DFT results

- HfGeSe4 (space group Cmc21, orthorhombic): r2SCAN+rVV10 formation energy from the elements -0.9 eV per atom
- Cu2ZnSiS2Se2 (space group Fmm2, orthorhombic), under 4 GPa pressure: HSE06 (remark: without LO-TO splitting) highest Γ-point phonon frequency 500 cm^-1
- Nb-Pt-Ga compound NbPtGa (space group F-43m, cubic): r2SCAN (remark: without LO-TO splitting) highest Γ-point phonon frequency 213 cm^-1
- Sr-In-Sn compound SrIn6Sn2 (space group P-3m1, trigonal): r2SCAN total DOS at the Fermi energy calculated with SOC 0.36 per eV per atom
- Ru-Cu-Al compound RuCu3Al3 (space group R3m, rhombohedral): PET-MAD-S 1.6 (machine-learned potential) atomic volume 13 Å3/atom
- ordered Mg0.5Zn0.5Ga (space group Pnma, orthorhombic): r2SCAN (remark: metallic, and in good metals electrons carry most of the heat) electronic thermal conductivity from the Wiedemann–Franz law at room temperature 42 W/(m K), bulk modulus divided by modulus of rigidity 2.43, compressional wave velocity 4.32 km s⁻¹, shear wave velocity 2.23 km s⁻¹, mean sound speed 2.49 km s⁻¹, Debye temperature TD 287 K, minimum lattice thermal conductivity 0.73 W/(m K)
- barium strontium tin antimonide BaSrSn2Sb (space group Imm2, orthorhombic): r2SCAN+rVV10 magnitude of CQ(Sr) 33.5 MHz, highest zero-field quadrupole resonance frequency of the Sr nuclei 5.53 MHz, Sb-site Vzz 34.0 ×10²¹ V/m², EFG asymmetry parameter η at the Sb site 0.44, magnitude of CQ(Sb) 447 MHz, highest zero-field quadrupole resonance frequency of the Sb nuclei 129 MHz
- Be2(BO3)F (space group R-3c), at 600 K: r2SCAN isochoric volumetric heat capacity 3.30 MJ/(m³ K)
- gold aluminum selenide AuAlSe2 (space group Ibam, orthorhombic): r2SCAN+rVV10 F_vib including zero-point energy at 50 K 31 meV atom⁻¹, F_vib including zero-point energy at 100 K 25 meV atom⁻¹, F_vib including zero-point energy at 200 K 1 meV atom⁻¹, F_vib including zero-point energy at 298 K -33 meV atom⁻¹, F_vib including zero-point energy at 600 K -180 meV atom⁻¹, F_vib including zero-point energy at 1000 K -434 meV atom⁻¹
- Cs3Sc3TiS8 (space group R-3m): r2SCAN+rVV10 magnitude of CQ(Sc) 4.35 MHz, highest zero-field quadrupole resonance frequency of the Sc nuclei 0.846 MHz, Ti-site Vzz 0.27 ×10²¹ V/m², EFG asymmetry parameter η at the Ti site 0.00, magnitude of CQ(Ti) 1.62 MHz, highest zero-field quadrupole resonance frequency of the Ti nuclei 0.347 MHz
- Ti6CSb2 (space group I4/mmm, tetragonal): r2SCAN mean atoms-in-molecules (AIM) charge on Ti 0.93 e, mean atoms-in-molecules (AIM) charge on C -2.19 e, mean atoms-in-molecules (AIM) charge on Sb -1.68 e
- strontium gold tin sulfide SrAu2SnS4 (space group C2221, orthorhombic): r2SCAN magnetization M 0.0 μB/atom
- TmTl(111)/YOF(0001) Schottky contact: r2SCAN+rVV10 with HSE06 band edges (remark: this method failed a lab check: a barrier's change between two metals on one substrate; 4f levels left out) ΦBn 0.80 eV, ΦBp 5.86 eV
- P41212 Ti5Si4(001) on P4/nmm BaHfN2(001): r2SCAN+rVV10 shortest distance across the interface 1.96 angstrom, interfacial dipole 3.01 eV
- Ir2Si(010) on a LaSb5O12(10-14) substrate: r2SCAN+rVV10 shortest distance across the interface 1.60 angstrom, interfacial dipole -0.09 eV
- ordered In0.4Al0.6Sb (space group R3m, rhombohedral): r2SCAN calculated density 4.823 g/cm3, mean nearest-neighbour distance 2.702 angstrom, unit-cell parameter a 4.473 angstrom, c 54.80 angstrom, average distance from the Sb site to its 4 nearest neighbors 2.741 angstrom